Computed values

Within r2SCAN+rVV10, orthorhombic Mg₄Hg₁₁MoSe₁₆ [#42] is found to have a unit cell volume of 3589 Å³ and a number of atoms in the cell of 128. tetragonal CaCuAs [#109] was studied in MACE-MPA-0 (machine-learned potential), where its unit cell volume (Z = 4) equals 247.0 Å³. Within MACE-MPA-0 (machine-learned potential), tetragonal Sr₂SiO₄ [#139] is found to have a unit-cell volume (Z = 2) of 173.3 Å³. tetragonal NbO₂Br [#85] was studied in r2SCAN, where its conventional cell volume (32 atoms) equals 684.5 Å³. FeB [Pnma] was studied in PET-OMat-S (machine-learned potential), where its cell volume V equals 63.75 Å³ and its number of atoms in the cell equals 8. Within r2SCAN, MnFeAl2 [Pmm2] is found to have a volume of the unit cell (Z = 1) of 53.36 Å³. hexagonal HfZrC₂ [#194] was studied in SOGGA, where its cell volume equals 99.09 Å³ and its number of formula units Z equals 2. Within r2SCAN+rVV10, hexagonal Sc₂O₂S [#194] is found to have a cell volume of 134.2 Å³ and a number of formula units Z of 2. hexagonal In₂(TeO₃)₃ [#176] was studied in PBEsol, where its conventional cell volume equals 646.2 Å³ and its number of atoms in the cell equals 28. Within r2SCAN, La2AgGa3 [P3m1] is found to have a volume of the unit cell (Z = 1) of 144.2 Å³. Within r2SCAN, hexagonal WTcP₂ [#187] is found to have a cell volume (Z = 1) of 56.80 Å³. Within PBE, trigonal CsAu₃AsCl [#156] is found to have a volume of the unit cell of 199.8 Å³ and a number of formula units Z of 1. tetragonal ordered Sc₀.₅Al₀.₅N [#123] was studied in r2SCAN, where its cell volume equals 40.20 Å³, its number of atoms in the cell equals 4 and its volume per atom equals 10.05 Å³. hexagonal BaCaOSe [#186] was studied in LC-ωPBE, where its volume of the unit cell (8 atoms) equals 219.7 Å³ and its volume per atom equals 27.46 Å³. Within r2SCAN+rVV10, trigonal Be₃CrO₅H [#164] is found to have a unit cell volume (Z = 2) of 147.6 Å³. Within PET-MAD-S 1.6 (machine-learned potential), orthorhombic CaMg₂CdTeSe₃ [#71] is found to have a cell volume V of 388.9 Å³, a number of atoms in the cell of 16 and a volume per atom of 24.30 Å³. Within PET-OMat-S (machine-learned potential), Ce2CuPtIn [Pmc21] is found to have a conventional cell volume (10 atoms) of 230.1 Å³. SbGaN2 [P3m1] was studied in PBE, where its volume of the conventional unit cell (4 atoms) equals 68.18 Å³. cubic IrRhZnGa [#216] was studied in HSE06, where its unit cell volume (16 atoms) equals 215.6 Å³ and its volume per atom equals 13.48 Å³. ScRhZn2 [I4/mmm] was studied in r2SCAN-L, where its unit-cell volume (Z = 2) equals 123.5 Å³. monoclinic MgFe₂O₃ [#12] was studied in PBEsol (remark: not the ground state), where its unit-cell volume (Z = 2) equals 112.9 Å³. cubic Hf(CO₃)₂ [#205] was studied in r2SCAN+rVV10, where its cell volume V (Z = 4) equals 479.2 Å³. Within SevenNet-l3i5 (machine-learned potential), Ta3Ru2Al [P4/mmm] is found to have a unit-cell volume (Z = 1) of 97.93 Å³ and a volume per atom of 16.32 Å³. NbW2CN2 [Amm2] was studied in MACE-MPA-0 (machine-learned potential), where its cell volume (12 atoms) equals 123.4 Å³. Within PET-OMat-S (machine-learned potential), rhombohedral GaBSb₂ [#160] is found to have a conventional cell volume (hexagonal axes) of 286.6 Å³, a number of atoms in the cell of 12 and a volume per atom of 23.88 Å³. orthorhombic BaCdS₂ [#62] was studied in r2SCAN+rVV10, where its volume of the unit cell equals 421.4 Å³, its number of atoms in the cell equals 16 and its volume per atom equals 26.34 Å³. Within r2SCAN+SOC, La2Ru2GeSi [P4mm] is found to have a volume of the unit cell of 131.3 Å³ and a number of atoms in the cell of 6. tetragonal Ba₂H₂BrI [#99] was studied in LDA, where its cell volume V (Z = 1) equals 149.8 Å³. Within HSE06, double perovskite Sr₂AlTaO₆ is found to have a volume of the unit cell (40 atoms) of 471.7 Å³. orthorhombic BaGe [#63] was studied in r2SCAN+rVV10, where its unit-cell volume (8 atoms) equals 259.4 Å³. Within r2SCAN, monoclinic Lu₂ZrF₁₀ [#4] is found to have a unit-cell volume (Z = 2) of 464.9 Å³ and a volume per atom of 17.88 Å³. Within r2SCAN, orthorhombic CaPb₂PtO₆ [#65] is found to have a unit-cell volume (Z = 2) of 282.0 Å³ and a volume per atom of 14.10 Å³.